Simulation summary

At the DFT-r2SCAN level, Ni2Pd3Cu3 in Immm shows a n(Ni 3d) per atom summed over filled states of 8.8, an occupied Ni 3d band centre relative to EF of -1.92 eV, a n(Pd 4d) per atom summed over filled states of 9.4, an occupied Pd 4d band centre relative to EF of -2.99 eV, a n(Cu 3d) per atom summed over filled states of 9.8 and an occupied Cu 3d band centre relative to EF of -2.44 eV.
At the r2SCAN+rVV10 level, C13H15ClMoO3 in P-1 shows a n(O 2p) per atom summed over filled states of 4.4, a centre of gravity of the occupied O 2p states with respect to the top of the valence band of -6.44 eV, a n(Cl 3p) per atom summed over filled states of 5.5 and a centre of gravity of the occupied Cl 3p states with respect to the top of the valence band of -1.99 eV.
According to r2SCAN+rVV10, Cs2K3TlCl6 in C2/m has a n(Cs 5p) per atom summed over filled states of 6.0, a centre of gravity of the occupied Cs 5p states with respect to the top of the valence band of -6.47 eV, a n(K 3p) per atom summed over filled states of 6.0, a centre of gravity of the occupied K 3p states with respect to the top of the valence band of -11.49 eV, a n(Tl 6s) per atom summed over filled states of 1.9 and a centre of gravity of the occupied Tl 6s states with respect to the top of the valence band of -2.98 eV.
At the DFT-r2SCAN level, Rh2Pt4Cu3 in C2/m shows a n(Rh 4d) per atom summed over filled states of 8.3, an occupied Rh 4d band centre relative to EF of -2.59 eV, a n(Pt 5d) per atom summed over filled states of 9.0, an occupied Pt 5d band centre relative to EF of -3.42 eV, a n(Cu 3d) per atom summed over filled states of 9.7 and an occupied Cu 3d band centre relative to EF of -2.46 eV.
According to DFT-r2SCAN, LaYPdPt in Amm2 has a n(Pd 4d) per atom summed over filled states of 9.2, an occupied Pd 4d band centre relative to EF of -3.42 eV, a n(Pt 5d) per atom summed over filled states of 9.0 and an occupied Pt 5d band centre relative to EF of -3.41 eV.
According to DFT-r2SCAN, CaCuAuP in P4/nmm has a n(Cu 3d) per atom summed over filled states of 9.7, an occupied Cu 3d band centre relative to EF of -3.19 eV, a n(Au 5d) per atom summed over filled states of 9.8, an occupied Au 5d band centre relative to EF of -4.27 eV, a n(P 3p) per atom summed over filled states of 4.5 and an occupied P 3p band centre relative to EF of -3.04 eV.
At the DFT-r2SCAN level, Li4Dy3YS8 in R-3m shows a n(Dy 5d) per atom summed over filled states of 1.8, a n(Y 4d) per atom summed over filled states of 1.8, a n(S 3p) per atom summed over filled states of 4.9 and a centre of gravity of the occupied S 3p states with respect to the top of the valence band of -1.78 eV.
According to r2SCAN+U+rVV10, CsV(C2O4)2·6H2O in C2/m has a n(Cs 5p) per atom summed over filled states of 6.0, a centre of gravity of the occupied Cs 5p states with respect to the top of the valence band of -6.81 eV, a n(V 3d) per atom summed over filled states of 3.1, a centre of gravity of the occupied V 3d states with respect to the top of the valence band of -1.91 eV, a n(H 1s) per atom summed over filled states of 0.4 and a centre of gravity of the occupied H 1s states with respect to the top of the valence band of -8.05 eV.
At the DFT-r2SCAN level, MgS2 in Pa-3 shows a n(S 3p) per atom summed over filled states of 4.8 and a centre of gravity of the occupied S 3p states with respect to the top of the valence band of -2.88 eV.
According to DFT-r2SCAN, NaCeP2S6 in P-1 has a n(Ce 5d) per atom summed over filled states of 1.7, a n(Ce 4f) per atom summed over filled states of 1.2, a centre of gravity of the occupied Ce 4f states with respect to the top of the valence band of -0.23 eV, a n(P 3p) per atom summed over filled states of 2.9, a n(S 3p) per atom summed over filled states of 4.6 and a centre of gravity of the occupied S 3p states with respect to the top of the valence band of -3.20 eV.
According to DFT-r2SCAN, Zr3FeGe2 in Pnma has a n(Ge 4p) per atom summed over filled states of 3.2 and an occupied Ge 4p band centre relative to EF of -2.96 eV.
At the r2SCAN+U level, YbVO3 in P-1 shows a n(O 2p) per atom summed over filled states of 4.9 and an occupied O 2p band centre relative to EF of -4.67 eV.
According to DFT-r2SCAN, ZnSc4N2S in P-6m2 has a n(Zn 3d) per atom summed over filled states of 10, an occupied Zn 3d band centre relative to EF of -7.05 eV, a n(Sc 3d) per atom summed over filled states of 1.7, an occupied Sc 3d band centre relative to EF of -2.82 eV, a n(N 2p) per atom summed over filled states of 4.3 and an occupied N 2p band centre relative to EF of -4.16 eV.
At the r2SCAN+U level, TlAg2CoF8 in P2/m shows a n(Tl 6s) per atom summed over filled states of 0.7, a centre of gravity of the occupied Tl 6s states with respect to the top of the valence band of -6.65 eV, a n(Tl 6p) per atom summed over filled states of 0.5, a centre of gravity of the occupied Tl 6p states with respect to the top of the valence band of -4.71 eV, a n(Ag 4d) per atom summed over filled states of 9.9 and a centre of gravity of the occupied Ag 4d states with respect to the top of the valence band of -0.81 eV.
At the DFT-r2SCAN level, BaRu2BP in I4mm shows a n(Ba 5p) per atom summed over filled states of 6.0, an occupied Ba 5p band centre relative to EF of -13.78 eV, a n(Ru 4d) per atom summed over filled states of 7.5, an occupied Ru 4d band centre relative to EF of -2.84 eV, a n(B 2p) per atom summed over filled states of 2.4 and an occupied B 2p band centre relative to EF of -3.34 eV.
At the r2SCAN+U level, YbTi(PO4)2 in C2/m shows a n(Yb 5d) per atom summed over filled states of 0.9, an occupied Yb 5d band centre relative to EF of -5.84 eV, a n(Yb 4f) per atom summed over filled states of 13.4, an occupied Yb 4f band centre relative to EF of -1.31 eV, a n(Ti 3d) per atom summed over filled states of 2.0 and an occupied Ti 3d band centre relative to EF of -4.36 eV.
At the DFT-r2SCAN level, Ir3ZnAl2 in P4/mmm shows a n(Ir 5d) per atom summed over filled states of 8.3, an occupied Ir 5d band centre relative to EF of -3.16 eV, a n(Zn 3d) per atom summed over filled states of 10, an occupied Zn 3d band centre relative to EF of -7.19 eV, a n(Al 3p) per atom summed over filled states of 2.2 and an occupied Al 3p band centre relative to EF of -4.94 eV.
According to r2SCAN+rVV10, SrAs in P-62m has a n(As 4s) per atom summed over filled states of 1.7, a centre of gravity of the occupied As 4s states with respect to the top of the valence band of -10.03 eV, a n(As 4p) per atom summed over filled states of 4.4 and a centre of gravity of the occupied As 4p states with respect to the top of the valence band of -1.92 eV.
According to DFT-r2SCAN, Zr5InPb3 in P6_3/mcm has a n(Pb 6s) per atom summed over filled states of 1.4, an occupied Pb 6s band centre relative to EF of -9.10 eV, a n(Pb 6p) per atom summed over filled states of 2.9 and an occupied Pb 6p band centre relative to EF of -2.52 eV.
According to r2SCAN+rVV10, CsCoZrSe3 in P2_1/m has a n(Cs 5p) per atom summed over filled states of 6.0, a centre of gravity of the occupied Cs 5p states with respect to the top of the valence band of -9.23 eV, a n(Co 3d) per atom summed over filled states of 7.7, a centre of gravity of the occupied Co 3d states with respect to the top of the valence band of -2.18 eV, a n(Zr 4d) per atom summed over filled states of 2.8 and a n(Se 4p) per atom summed over filled states of 4.8.
According to DFT-r2SCAN, scheelite-type sodium periodate in I4_1/a has a n(I 5p) per atom summed over filled states of 1.6, a centre of gravity of the occupied I 5p states with respect to the top of the valence band of -4.83 eV, a n(O 2p) per atom summed over filled states of 4.9 and a centre of gravity of the occupied O 2p states with respect to the top of the valence band of -1.68 eV.
At the r2SCAN+rVV10 level, La3CoBi in Pm-3m shows a n(La 5d) per atom summed over filled states of 2.2, an occupied La 5d band centre relative to EF of -2.16 eV, a n(La 4f) per atom summed over filled states of 0.2, an occupied La 4f band centre relative to EF of -1.69 eV, a n(Co 3d) per atom summed over filled states of 7.9 and an occupied Co 3d band centre relative to EF of -2.47 eV.
According to DFT-r2SCAN, BaAu2GeS4 in C222_1 has a n(Ba 5p) per atom summed over filled states of 6.0, a centre of gravity of the occupied Ba 5p states with respect to the top of the valence band of -13.08 eV, a n(Au 5d) per atom summed over filled states of 9.6, a centre of gravity of the occupied Au 5d states with respect to the top of the valence band of -3.45 eV, a n(Ge 4s) per atom summed over filled states of 1.2 and a centre of gravity of the occupied Ge 4s states with respect to the top of the valence band of -10.53 eV.
According to DFT-r2SCAN, ZnInGa6 in Pmm2 has a n(Ga 4s) per atom summed over filled states of 1.2, an occupied Ga 4s band centre relative to EF of -5.83 eV, a n(Ga 4p) per atom summed over filled states of 2.0 and an occupied Ga 4p band centre relative to EF of -3.89 eV.